Simulation summary

DFT-PBEsol predicts that cubic barium titanate has a volume of the conventional unit cell (5 atoms) of 63.14 Å³.
DFT-PBE gives WVC2 (Pmm2) a volume of the conventional unit cell of 39.85 Å³ and a number of formula units Z of 1.
DFT-PBEsol gives TiW2 (P-3m1) a volume of the conventional unit cell of 46.78 Å³ and a number of atoms in the cell of 3.
vdW-DF-C09 gives NbPCl (P-6m2) a volume of the conventional unit cell of 223.5 Å³, a number of atoms in the cell of 12 and a volume per atom of 18.63 Å³.
DFT-r2SCAN gives tetragonal Sc₄Ru₃In (P4/mmm) a volume of the conventional unit cell of 142.6 Å³ and a number of formula units Z of 1.
DFT-r2SCAN predicts that Sr3AlIn2 (P4/mmm) has a volume of the conventional unit cell of 195.2 Å³, a number of atoms in the cell of 6 and a volume per atom of 32.53 Å³.
DFT-r2SCAN gives monoclinic CoAuTe₄ (P2/m) a volume of the conventional unit cell of 157.7 Å³, a number of formula units Z of 1 and a volume per atom of 26.29 Å³.
DFT-PBEsol gives beta′-TiNi₂Al a volume of the conventional unit cell (16 atoms) of 197.8 Å³.
DFT-PBEsol predicts that tetragonal Ni₉AuSn₂ (P4/mmm) has a volume of the conventional unit cell (Z = 1) of 147.7 Å³.
DFT-r2SCAN predicts that BaY2S3 (P-3m1) has a volume of the conventional unit cell (Z = 1) of 145.2 Å³ and a volume per atom of 24.20 Å³.
r2SCAN+SOC gives BaN6 (P21/m) a volume of the conventional unit cell of 227.4 Å³ and a number of atoms in the cell of 14.
PBE+D3(BJ) gives ReMo3Se8 (Imm2) a volume of the conventional unit cell (Z = 2) of 470.4 Å³.
DFT-PBEsol gives La2Zr2O7 (Fd-3m) a volume of the conventional unit cell (Z = 8) of 1238 Å³ and a volume per atom of 14.07 Å³.
vdW-DF-cx gives rhombohedral RbPaBr₆ (R3̄m) a volume of the conventional unit cell (hexagonal axes, Z = 3) of 899.8 Å³.
rVV10 predicts that rhombohedral InSbGeS₄ (R3m) has a volume of the conventional unit cell (hexagonal axes, Z = 3) of 487.2 Å³.
DFT-PBEsol gives Pt2Mo-type MoNi₂ (Immm) a volume of the conventional unit cell of 71.29 Å³ and a number of atoms in the cell of 6.
rev-vdW-DF2 predicts that tetragonal GeSc₂Te₄ (I4̄m2) has a volume of the conventional unit cell (14 atoms) of 409.5 Å³ and a volume per atom of 29.25 Å³.
PET-OMat-S (machine-learned potential) predicts that rhombohedral VMnO₃ (R32) has a volume of the conventional unit cell (hexagonal axes, 30 atoms) of 331.4 Å³ and a volume per atom of 11.05 Å³.
OFR2 gives monoclinic Zr₈AgAuIn₂ (C2/m) a volume of the conventional unit cell (Z = 2) of 507.6 Å³.
PET-OMat-S (machine-learned potential) gives Nb4P5 (I4/m) a volume of the conventional unit cell (Z = 2) of 309.8 Å³.
DFT-r2SCAN predicts that orthorhombic Mg₂Rh₃Sn (Cmmm) has a volume of the conventional unit cell (Z = 2) of 183.7 Å³.
r2SCAN+rVV10 predicts that trigonal Lu₃H₂O₃F (P3m1) has a volume of the conventional unit cell (Z = 1) of 104.1 Å³.
DFT-PBEsol gives tetragonal Ru₂GeHf (P4/mmm) a volume of the conventional unit cell of 60.02 Å³ and a number of formula units Z of 1.
DFT-r2SCAN predicts that orthorhombic ScPt₂Al (Pmma) has a volume of the conventional unit cell of 253.9 Å³ and a number of atoms in the cell of 16.